Pu7SeBr12 (space group R-3) by r2SCAN+U => net spin moment 2.1 Bohr magnetons per atom
VLuPO (space group No. 51), +2% (100) biaxial strain, out-of-plane dimension fixed by HSE06 => net spin moment 0.0 Bohr magnetons per atom
Nb6MoCo5 (space group Immm) by LDA => net spin moment 0.5 Bohr magnetons per atom
FeMgNa₂F₇ (space group No. 74) by r2SCAN+U => net spin moment 0.0 Bohr magnetons per atom
HfWN2 (space group Pnma) by r2SCAN => net spin moment 0.0 Bohr magnetons per atom
Co₂Sc (space group No. 194), (101̄0) surface, film thickness 12.4 Å by HSE06 => net spin moment 0.9 Bohr magnetons per atom
Cd₂HgZr (space group No. 123) by r2SCAN => net spin moment 0.0 Bohr magnetons per atom
Cr₂Yb₂C₃ (space group No. 12) by r2SCAN (remark: the magnetic order is undecided) => net spin moment 0.0 Bohr magnetons per atom
Na2MnP2O7 (space group P1) by r2SCAN+U => net spin moment 0.0 Bohr magnetons per atom
CoPd2Te2 (space group Ibam) by r2SCAN => net spin moment 0.0 Bohr magnetons per atom
SrLaNiCuGe2N2 (space group Pmm2) by PBEsol => net spin moment 0.0 Bohr magnetons per atom
Ni₃Mn₃Fe (space group No. 1), in the FeMn₃Pd₃ lattice by HSE06 => net spin moment 0.2 Bohr magnetons per atom